When hexagonal Ir3ZrB2 [P6/mmm, No. 191] is calculated with DFT (r2SCAN), the unit-cell volume is 77.46 Å³ and the number of formula units Z is 1. We ran r2SCAN+D4 on scandium orthoaluminate perovskite and found that its unit-cell volume (Z = 4) is 184.2 Å³ and its volume per atom is 9.210 Å³.